Simulation summary

formula  space group  functional  remark  result
CoNiSi₂  Pmn2₁, No. 31  PBE  -  conventional cell volume 95.68 Å³; number of formula units Z 2
Ga₃N₂P  Amm2, No. 38  PBE+D3(BJ)  -  conventional cell volume (24 atoms) 342.1 Å³
Y6AuAg5  P2/m  PBEsol  doubtful: it relaxed to a cell whose proportions differ from the given one's by over 8%  conventional cell volume 274.3 Å³; number of atoms in the cell 12; volume per atom 22.86 Å³
ordered W₀.₅Mo₀.₅S₀.₅SeTe₀.₅  P3m1, No. 156  BEEF-vdW  -  conventional cell volume (12 atoms) 271.1 Å³
YAu2Ga3  C2/m  r²SCAN  -  conventional cell volume 459.8 Å³; number of atoms in the cell 24
beta-RbCuC₂  -  HSE06  -  conventional cell volume 103.5 Å³; number of formula units Z 1; volume per atom 25.88 Å³
Sc₅Co₄Ge  P4/mmm, No. 123  HSE03  doubtful  conventional cell volume (10 atoms) 170.0 Å³
Sr₃ZrSn₂O₉  P3̄m1, No. 164  PBE  -  conventional cell volume (15 atoms) 211.0 Å³; volume per atom 14.06 Å³
Ba₃NiAs₂Cl₄  P2₁/m, No. 11  r²SCAN+rVV10  -  conventional cell volume (20 atoms) 650.8 Å³; volume per atom 32.54 Å³
LiH₃N₃C₃Se₃Cl  R3m, No. 160  PET-OMat-S+D3(BJ) (machine-learned potential)  -  conventional cell volume (hexagonal axes) 736.8 Å³; number of formula units Z 3; volume per atom 17.54 Å³
InGaAsSb  I212121  PBEsol  -  conventional cell volume 452.4 Å³; number of formula units Z 4
V₃Ru₂  P4/mmm, No. 123  r²SCAN  -  conventional cell volume (10 atoms) 133.0 Å³
sodium lutetium sulfide  R3̄m, No. 166  LDA  -  conventional cell volume (hexagonal axes) 243.1 Å³; number of atoms in the cell 12
Ba₂Ti₅O₉  Pmm2, No. 25  r²SCAN+U  -  conventional cell volume 198.9 Å³; number of atoms in the cell 16; volume per atom 12.43 Å³
AlSbO₃  R3̄, No. 148  r²SCAN  -  conventional cell volume (hexagonal axes) 446.1 Å³; number of atoms in the cell 30
NaLiRu₂O₆  C2, No. 5  N12  -  conventional cell volume 222.0 Å³; number of formula units Z 2
calcium molybdate  I4₁/amd, No. 141  MACE-MPA-0 (machine-learned potential)  -  conventional cell volume (Z = 4) 375.8 Å³
La₁₀Te₉  P4/m, No. 83  r²SCAN+rVV10  -  conventional cell volume 662.7 Å³; number of formula units Z 1; volume per atom 34.88 Å³
Ti₃Te  Pm3̄n, No. 223  r²SCAN+rVV10  -  conventional cell volume 138.4 Å³; number of formula units Z 2; volume per atom 17.30 Å³
MgSnCoF₆  P312, No. 149  PBEsol  -  conventional cell volume 123.9 Å³; number of formula units Z 1
SiB₁₃N  R3m, No. 160  PBE  -  conventional cell volume (hexagonal axes, Z = 3) 377.6 Å³
L21 NbRu₂Al  -  PBEsol  -  conventional cell volume 229.6 Å³; number of atoms in the cell 16; volume per atom 14.35 Å³
NaBa₄Sb₃O₁₂  Im3̄m, No. 229  PBE0  -  conventional cell volume (40 atoms) 568.8 Å³
H2YGaO4  Pm  LDA  -  conventional cell volume (Z = 1) 73.90 Å³; volume per atom 9.238 Å³
Ca₇CuZn₈O₁₆  P1, No. 1  r²SCANh  -  conventional cell volume 373.1 Å³; number of formula units Z 1
CH7N7O4  Pc  r²SCAN+D3(BJ)  -  conventional cell volume 339.4 Å³; number of atoms in the cell 38
ordered InAs₀.₂₅P₀.₇₅  P4̄3m, No. 215  PBE+D3(BJ)  -  conventional cell volume 211.9 Å³; number of atoms in the cell 8; volume per atom 26.49 Å³
Ta4H3  I-43d  r²SCAN+rVV10  -  conventional cell volume 315.0 Å³; number of atoms in the cell 28
Au₂Al₂Te₃Se  C2, No. 5  r²SCAN+rVV10  -  conventional cell volume 450.1 Å³; number of formula units Z 2
potassium tetrachloroplatinate  P4/mmm, No. 123  PBE  -  conventional cell volume 217.0 Å³; number of formula units Z 1
ZrRu3Si2Ge2  Pm  r²SCAN  -  conventional cell volume 126.9 Å³; number of formula units Z 1
Sr₈Ag  I4/mmm, No. 139  PBEsol  -  conventional cell volume 822.2 Å³; number of formula units Z 2; volume per atom 45.68 Å³